- PbFI, bismuth substituting for lead in a sheet, +1.5% in-plane biaxial strain, 1 in 8 substituted: PW91 (remark: doubtful) electron affinity 4.58 eV
- GaBAs$_{2}$ (R3m), (0001) biaxial strain, ε = -0.75%: LAK calculated band gap 0.75 eV